| formula | symmetry | functional | equilibrium volume at 300 K (r2SCAN + phonons) [A^3/atom] |
|---|---|---|---|
| Pd5Al6 | Immm | r2SCAN, at 300 K with vibrations | 15.13 |